Simulation summary

Calculations on Ta7Pd [Pm-3] with PBEsol+DMFT yield an electronic heat capacity coefficient of 27.968 mJ/(mol K²).
With r²SCAN+rVV10, we obtain for orthorhombic Ba₂GaSnS₅ [Cmc2₁, #36] a convex hull distance ΔE_hull of 65 meV atom⁻¹, a cohesive energy of 4.42 eV/atom, a density of states at the Fermi level of 0.32 per eV per atom, a bare Sommerfeld coefficient of 6.75 mJ/(mol K²), a ρ of 4.49 g/cc and a ΔHf (incl. SOC) of -1.487 eV/atom.
With DFT (r2SCAN), we obtain for tetragonal Pd₁₄SnSb [P4/mmm, #123] a convex hull distance ΔE_hull of 22 meV atom⁻¹, a cohesive energy of 4.19 eV/atom, a density of states at the Fermi level of 0.77 per eV per atom, a bare Sommerfeld coefficient of 29.1 mJ/(mol K²), a ρ of 11.6 g/cc and a ΔHf (incl. SOC) of -0.232 eV/atom.
With r²SCAN, harmonic, at constant volume, we obtain for cubic BaSrMgWO₆ [F4̄3m, #216] a harmonic phonon specific heat Cph at 298 K using the r2SCAN functional of 197 J/(mol K).
With r²SCAN+rVV10, we obtain for amorphous Al–Hf–Zr–Y–O (27.6 at.% Al, 4.6 at.% Hf, 3.5 at.% Zr, 2.7 at.% Y and 61.6 at.% O) (remark: a learned potential made the glass) a phonon entropy at 300 K of 1.83 k_B per atom and a zero-point energy of 83.4 meV atom⁻¹.
Calculations on cubic ZrGa₃ [Pm3̄m, #221] with r²SCAN, harmonic, at constant volume yield a harmonic phonon specific heat Cph at 298 K using the r2SCAN functional of 95.6 J/(mol K).
With PBEsol+DMFT, we obtain for the (110) surface of Fe7Co [Fmmm] (5.9 Å film) an electronic heat capacity coefficient of 69.344 mJ/(mol K²).
With r²SCAN+U+rVV10, we obtain for tetragonal Rb₃Cu₂Br₂Cl₅ [I4/mmm, #139] a convex hull distance ΔE_hull of 32 meV atom⁻¹, a density of states at the Fermi level of 0.15 per eV per atom, a bare Sommerfeld coefficient of 4.2 mJ/(mol K²) and a ρ of 3.83 g/cc.
Calculations on amorphous Fe67Ta20Co13 with DFT (r2SCAN) (remark: a learned potential made the glass; some cells are partly ordered) yield a phonon entropy at 300 K of 3.78 k_B per atom and a zero-point energy of 34.5 meV atom⁻¹.
With DFT (r2SCAN), we obtain for orthorhombic Ni₆AlB₃ [Cmc2₁, #36] a convex hull distance ΔE_hull of 81 meV atom⁻¹, a cohesive energy of 5.30 eV/atom, a density of states at the Fermi level of 0.41 per eV per atom, a bare Sommerfeld coefficient of 9.6 mJ/(mol K²) and a ρ of 7.17 g/cc.
With DFT (r2SCAN), we obtain for monoclinic CsCrP₂S₇ [C2, #5] a lattice vibrational entropy at 50 K of 52 J/(mol K), a lattice vibrational entropy at 100 K of 120 J/(mol K), a lattice vibrational entropy at 200 K of 236 J/(mol K), a lattice vibrational entropy at 298 K of 324 J/(mol K), a lattice vibrational entropy at 600 K of 499 J/(mol K) and a lattice vibrational entropy at 1000 K of 636 J/(mol K).
With r²SCAN+rVV10, we obtain for hexagonal Y₆GaAs₂ [P6̄2m, #189] a convex hull distance ΔE_hull of 69 meV atom⁻¹, a cohesive energy of 4.84 eV/atom, a density of states at the Fermi level of 0.59 per eV per atom, a bare Sommerfeld coefficient of 12.60 mJ/(mol K²) and a ρ of 5.49 g/cc.
With DFT (r2SCAN), we obtain for hexagonal SrPd₃Ga₂ [P6/mmm, #191] a convex hull distance ΔE_hull of 0.0 meV atom⁻¹, a cohesive energy of 4.11 eV/atom, a density of states at the Fermi level of 0.19 per eV per atom, a bare Sommerfeld coefficient of 2.64 mJ/(mol K²) and a ρ of 8.20 g/cc.
Calculations on orthorhombic BaSn₄ [Cmcm, #63] with DFT (r2SCAN) yield a convex hull distance ΔE_hull of 97 meV atom⁻¹, a cohesive energy of 3.34 eV/atom, a density of states at the Fermi level of 0.49 per eV per atom, a bare Sommerfeld coefficient of 5.75 mJ/(mol K²), a ρ of 6.63 g/cc and a ΔHf (incl. SOC) of -0.322 eV/atom.
Calculations on Pb2SnSe3 [P-3m1] with PET-OMAD-S (machine-learned potential) yield a frequency of the lowest Γ-point optical mode (negative values denote imaginary frequencies) of 41.62 1/cm, an average linear CTE at 300 K of 22.95 ppm/K, a linear thermal expansivity normal to the c-axis at 300 K of 25.76 ppm/K, a linear thermal expansion coefficient parallel to the c axis at 300 K of 17.32 ppm/K, a thermodynamic Grüneisen parameter γth at 300 K of 2.208 and a constant-pressure heat capacity at 300 K of 154.32 J/(mol K).
With DFT (PBEsol), we obtain for rhombohedral Sr₂STe [R3̄m, #166] a frequency of the lowest Γ-point optical mode (negative values denote imaginary frequencies) of 98.64 1/cm, an average linear CTE at 300 K of 14.75 ppm/K, a linear thermal expansivity normal to the c-axis at 300 K of 15.64 ppm/K, a linear thermal expansion coefficient parallel to the c axis at 300 K of 12.96 ppm/K, a thermodynamic Grüneisen parameter γth at 300 K of 1.477 and a constant-pressure heat capacity at 300 K of 98.40 J/(mol K).